compound  symmetry  method  total spin moment [μB per formula unit]
AuGaTe2  I-42d, no. 122  r2SCAN+rVV10  0.00